Simulation summary

Formula; Space group; System; Method; Remark; Result; expt.
C15H8F5NO3; #4; -; r²SCAN+rVV10; -; calculated band gap 3.59 eV; -
ZrNbNi6; P-6m2; -; r²SCAN; -; "plasma frequency 2.92 eV; rms Fermi velocity 2.80 ×10⁵ m/s; resistivity times mean free path 19.0 ×10⁻¹⁶ Ω m²; lowest plasma frequency 2.63 eV; highest plasma frequency 3.41 eV; resistivity times mean free path along best axis 11.4 ×10⁻¹⁶ Ω m²"; -
Sr2YGeS5; Cmc21; -; r²SCAN; -; "states at the Fermi level per eV per atom of its element (Sr 4d) 0.006; states at the Fermi level per eV per atom of its element (Y 4d) 0.016; states at the Fermi level per eV per atom of its element (Ge 4s) 0.10; states at the Fermi level per eV per atom of its element (Ge 4p) 0.047; states at the Fermi level per eV per atom of its element (S 3p) 0.026"; -
B; Pnnm; C on B's site, site 4g at 0.15 0.23 0; r²SCAN with HSE06 band edges; further charges may be stable; "transition level above valence band (+1/0) 2.17 eV; transition level below conduction band (+1/0) 0.04 eV"; B (beta-rhombohedral, R-3m): defect level below the conduction band = 0.32 eV (single crystal, for C, donor)
Co8LaMnSi4; #140; double counting: fixed, bands: pbesol, kelvin: 600; PBEsol+DMFT at 600 K with a fixed double counting; -; magnetic ions' share of the states at the poorer edge of the gap by DMFT, taken as 0 if there is no gap or a wide band sets it 0.00 %; -
NbRu7; #225; -; PET-OMat-S (machine-learned potential); -; volume 14.3 Å³/atom; -
ordered Cd0.5Zn0.5Te; #156; N substitutional on Te (NTe), Wyckoff position 1b at (1/3, 2/3, 0.85), growth conditions that minimize the defect formation energy; r²SCAN+rVV10 with HSE06 band edges; -; formation energy with Fermi level in mid gap 2.06 eV; -
bismuth orthoborate; #167; -; r²SCAN shifted to the HSE06 gap + SOC; -; "onset of direct absorption at 1 per μm 3.06 eV; calculated onset above band gap 0.05 eV; onset of direct absorption at 10 per μm 3.85 eV; direct absorption at 589 nm 0.00 per μm; efficiency of an ideal solar cell 0.5 μm thick by direct absorption 3.8 %"; -
C2H8N10; #14; -; r²SCAN+rVV10; -; "electrons per atom (filled shells, C 2p) 1.9; band centre from the valence band top (filled shells, C 2p) -6.41 eV; electrons per atom (filled shells, H 1s) 0.5; band centre from the valence band top (filled shells, H 1s) -7.51 eV; electrons per atom (filled shells, N 2p) 3.7; band centre from the valence band top (filled shells, N 2p) -4.56 eV"; -
FeS6Ti3(11-20) surface; #163; top layer S (out of 3 S), then 2 S (out of 3 S), FeTi3, 3 S, 3 S and FeTi3; r²SCAN; -; outer atoms move out from slab middle (S) -0.04 Å; -
MgRhZn4; Pmma; -; r²SCAN; -; volume 15.2 Å³/atom; -
N2ScY; #123; n-type conduction; r²SCAN + SOC; The undoped crystal's own electrons and holes change the coefficient by 10 μV/K or more up to 10¹⁸ per cm³ at 600 K and up to 10¹⁹ at 900 K, and the second set's often at heavier doping and lower temperature too. Those values hang on the gap, and on giving electrons and holes the same relaxation time. r2SCAN usually makes a gap too narrow. HSE06 gives these bands a gap of 0.97 eV; "Seebeck coefficient at 600 K (doping 1e+18 per cm³) -319 μV/K; Seebeck coefficient at 600 K (doping 1e+19 per cm³) -336 μV/K; Seebeck coefficient at 600 K (doping 1e+20 per cm³) -160 μV/K; Seebeck coefficient at 600 K (doping 1e+21 per cm³) -48 μV/K"; -
a-Si0.63Ca0.14Zn0.12Zr0.11O1.74; -; -; r²SCAN+rVV10; a learned potential made the glass; "harmonic heat capacity (500 K) 0.813 J/(g K); harmonic heat capacity (600 K) 0.857 J/(g K)"; -
anti-ThCr2Si2-type Er2BiO2; I4/mmm; -; r²SCAN; -; "field gradient Vzz (Bi) -81.8 ×10²¹ V/m²; field gradient's asymmetry (Bi) 0.00; quadrupole coupling size (Bi) 835 MHz; highest NQR line (Bi) 139 MHz; field gradient Vzz (O) 1.07 ×10²¹ V/m²; field gradient's asymmetry (O) 0.00"; -
In2Si; #12; -; r²SCAN; -; "density 5.70 g/cm³; cohesive energy 3.14 eV/atom; states at Fermi level 0.27 per eV per atom"; -
Y3RhC4; Immm; -; r²SCAN; metallic, and in good metals electrons carry most of the heat; "bulk over shear modulus 1.83; longitudinal sound speed 6.58 km/s; transverse sound speed 3.70 km/s; mean sound speed 4.12 km/s; Debye temperature 509 K; minimum lattice thermal conductivity 1.3 W/(m K)"; -
CaFe2Si2; #139; +1% [100] uniaxial strain; PBEsol+SOC; -; magnetic moment 0.56 μB/atom; -
Fe3Co; Imma; -; r²SCAN; -; "elastic constant (C44) 68.2 GPa; elastic constant (C55) 131 GPa; elastic constant (C66) 128 GPa"; -
Ag2BeO4Si; #82; -; r²SCAN; -; magnetic moment 0.00 μB/atom; -
SiAsSe; Pnna; -; r²SCAN+rVV10; -; "rms displacement along one axis at 0 K (Si) 0.050 Å; rms displacement along one axis at 0 K (As) 0.043 Å; rms displacement along one axis at 0 K (Se) 0.047 Å"; -
Y4ZnAl; P4/mmm; -; PBEsol; -; formation energy -0.24 eV/atom; -
Ag2AuSe4Si; #121; -; r²SCAN+rVV10; -; "absorption of a small sphere in water (400 to 700 nm) 8.9 μm²/μm³; absorption of a small sphere in water (700 to 1350 nm) 11 μm²/μm³"; -
B1 lanthanum monotelluride; -; -; PBEsol + SOC; -; "electron phonon coupling lambda 0.40; three lowest branches share of lambda 79 %; superconducting temperature 0.16 K; superconducting temperature anisotropic 0.19 K; superconducting temperature by McMillan's formula 0.19 K; superconducting temperature by Allen and Dynes formula 0.19 K"; superconducting temperature = 1.48 K (NaCl type)
SiSeS; P21/c; at 600 K; r²SCAN+rVV10; -; "frequency below which heat is carried in 100 nm grains (50%) 50 cm-1; frequency below which heat is carried in 100 nm grains (90%) 373 cm-1"; -